Calculated properties

Compound, Method, Remark, Allen-Feldman thermal conductivity at 300 K [W/m-K], Thermal diffusivity (300 K) [mm²/s]
amorphous Ge24Sb8Te18S50 (at.%), r2SCAN+rVV10, a learned potential made the glass; this method failed its lab check; its conductivities tend to be low, 0.168, 0.130